Simulation summary

Q: What does r²SCAN+D4 give for SbSBr (antimony sulfide bromide) (#62)?
A: The cell volume V is 326.2 Å³, the number of formula units Z is 4 and the volume per atom is 27.18 Å³.

Q: What does SevenNet-0 (machine-learned potential) give for ordered Cd0.25Hg0.75S0.25Te0.75 (#25)?
A: The cell volume V (8 atoms) is 273.1 Å³.

Q: What does optB88-vdW give for Ti2HfZrO8 (#2)?
A: The cell volume V is 140.6 Å³, the number of formula units Z is 1 and the volume per atom is 11.72 Å³.

Q: What does r²SCAN give for Th3P4-type Ti3N4 (I-43d)?
A: The cell volume V is 255.6 Å³ and the number of formula units Z is 4.

Q: What does HSE give for Ga2AlCu3S6 (#12)?
A: The cell volume V (Z = 2) is 460.2 Å³ and the volume per atom is 19.18 Å³.

Task: estimate the r²SCAN+rVV10 result for SrY2Se4 (Pnma).
Answer: cell volume V (28 atoms) 770.3 Å³

Task: estimate the GGA-PBEsol result for WHf3C4 (#221).
Answer: cell volume V (8 atoms) 92.86 Å³

Task: estimate the LDA result for Mo3S5Se (#8).
Answer: cell volume V 311.4 Å³, number of atoms in the cell 18 and volume per atom 17.30 Å³

Task: estimate the GGA-PBEsol result for Mg2Pb3S4Se (Imm2).
Answer: cell volume V 462.7 Å³ and number of formula units Z 2

Task: estimate the PET-OMAD-S (machine-learned potential) result for Ga4InAuSe8 (#111).
Answer: cell volume V 344.1 Å³ and number of atoms in the cell 14

Q: What does r²SCAN give for WRb2I6 (#225)?
A: The cell volume V (36 atoms) is 1472 Å³.

Q: What does r²SCAN give for ZrMoGa3 (Cmmm)?
A: The cell volume V is 339.4 Å³ and the number of atoms in the cell is 20.

Task: estimate the PET-OMat-S+D3(BJ) (machine-learned potential) result for WMoTe4 (Cm).
Answer: cell volume V 292.3 Å³ and number of formula units Z 2

Task: estimate the MACE-MPA-0 (machine-learned potential) result for Ag2Au4YLa5 (#107).
Answer: cell volume V (24 atoms) 644.0 Å³

Q: What does r²SCAN give for Mo3ReSi8 (P4/mmm)?
A: The cell volume V (12 atoms) is 159.0 Å³ and the volume per atom is 13.25 Å³.

Q: What does HSE give for ZrTi4N4 (#87)?
A: The cell volume V is 195.6 Å³, the number of formula units Z is 2 and the volume per atom is 10.87 Å³.

Q: What does r²SCAN+rVV10 give for RuC3O3Cl2 (#12)?
A: The cell volume V is 640.1 Å³ and the number of atoms in the cell is 36.

Q: What does r²SCAN give for Nb2Ti3Sb (#25)?
A: The cell volume V (24 atoms) is 433.0 Å³ and the volume per atom is 18.04 Å³.

Task: estimate the r²SCAN result for Y2H2TeSe (P-3m1).
Answer: cell volume V 109.2 Å³, number of atoms in the cell 6 and volume per atom 18.20 Å³

Task: estimate the r²SCAN result for Re2CN3 (#4).
Answer: cell volume V (12 atoms) 110.0 Å³

Q: What does r²SCAN give for Mn3Ti3BP2 (#189)?
A: The cell volume V is 109.4 Å³ and the number of formula units Z is 1.

Task: estimate the SevenNet-0 (machine-learned potential) result for Ta2PbKO6 (#225).
Answer: cell volume V 534.8 Å³, number of atoms in the cell 40 and volume per atom 13.37 Å³

Task: estimate the r²SCAN result for Ru2FeHf (#225).
Answer: cell volume V (Z = 4) 240.6 Å³

Q: What does MACE-MPA-0 (machine-learned potential) give for VF2 (vanadium difluoride) (#136)?
A: The cell volume V (Z = 2) is 78.16 Å³.

Task: estimate the GGA-PBE result for TaWSi4 (#65).
Answer: cell volume V 170.1 Å³ and number of formula units Z 2

Q: What does r²SCAN give for RuNaS3 (#148)?
A: The cell volume V (hexagonal axes, 30 atoms) is 626.1 Å³ and the volume per atom is 20.87 Å³.

Q: What does rigid-ion Morse (force field) give for Ti2SiGeO8 (Imm2)?
A: The cell volume V is 232.2 Å³, the number of formula units Z is 2 and the volume per atom is 9.675 Å³.

Task: estimate the r²SCAN+rVV10 result for ZnCuMnP2 (#14).
Answer: cell volume V 1078 Å³, number of atoms in the cell 80 and volume per atom 13.47 Å³

Task: estimate the r²SCAN+SOC result for AlIn5Sb6 (#8).
Answer: cell volume V (24 atoms) 820.6 Å³ and volume per atom 34.19 Å³

Q: What does r²SCAN give for ordered Zr3Mo0.5W1.5 (#38)?
A: The cell volume V (20 atoms) is 395.6 Å³.

Task: estimate the rev-vdW-DF2 result for tetradymite-type Sb2SeTe2.
Answer: cell volume V (hexagonal axes) 461.9 Å³ and number of atoms in the cell 15

Q: What does MACE-MPA-0 (machine-learned potential) give for CdBa2 (#139)?
A: The cell volume V is 280.6 Å³ and the number of atoms in the cell is 6.